Q: What does AM05 give for a neutral Cu monovacancy in AgCuIn₄ intermetallic in Fmmm (supercell size: 24 atoms, reference: pure elements) (remark: doubtful: it includes the strain energy of another functional's geometry)?
A: The formation enthalpy is 0.3 eV.

Q: What does PBEsol give for neutral antisite Sb on the Cd sublattice (6-fold site) in Cd₂InSbO₆ in R3 (supercell size: 30 atoms, reference: pure elements)?
A: The formation enthalpy is 0.8 eV.